| formula | space group | method | remark | phonon-induced electrical resistivity parallel to the basal plane at room temperature [μΩ-cm] | ρph(300 K) along c [μΩ-cm] | dimensionless electron–phonon coupling λel-ph | electronic MFP λe (T = 300 K) [nm] |
|---|---|---|---|---|---|---|---|
| TaVN2 | P-6 | DFT-PBEsol | doubtful | 35.05 | 59.30 | 0.236 | 10.58 |